Calculated properties

NiCuAl in Imma / MACE-MPA-0 (machine-learned potential) / average volume per atom 12.8 Å^3/atom
intermetallic Ca4ScIn5 in #123 / DFT-r2SCAN / average volume per atom 27.0 Å^3/atom
ordered ZnSe0.8S0.2 in #160 / DFT-HSE06 / average volume per atom 22.5 Å^3/atom
ordered Mg0.5Zn0.5S0.5Se0.5 in #10 / DFT-PBEsol / average volume per atom 17.9 Å^3/atom